Simulation summary

Stillinger-Weber (force field) gives CdZn3S3Se in Cm a cell volume V (16 atoms) of 348.8 Å³.